First-principles data

At the DFT (PBE) level, SrV$_{2}$ in P4$_{3}$32, no. 212 (remark: not the ground state) shows a magnetic moment per formula unit of 1.16 μB. At the PBEsol+SOC level, MoFeCoPb in F$\bar{4}$3m, no. 216 (remark: another spin order may be lower) shows a net moment per formula unit of 2.92 μB. According to r2SCAN meta-GGA, Zr$_{5}$CoRu$_{4}$ in P4/mmm, no. 123 has a total magnetic moment per formula unit of 1.34 μB. At the r2SCAN meta-GGA level, FeZn$_{5}$ in Cmmm, no. 65 shows a total spin moment per formula unit of 0.00 μB. According to r2SCAN meta-GGA, In$_{2}$WN$_{2}$ in Pmm2, no. 25 has a magnetic moment per formula unit of 0.00 μB. According to r2SCANh, Ag$_{2}$ZnGeTe$_{4}$ in I$\bar{4}$, no. 82 has a magnetic moment of 0.00 μB/formula unit. At the r2SCAN meta-GGA level, MgBeSi2P4 in I-4 shows a magnetic moment of 0.00 μB per formula unit. According to r2SCAN meta-GGA, LiTeOF5 in P-1 has a magnetic moment of 0.00 μB/formula unit.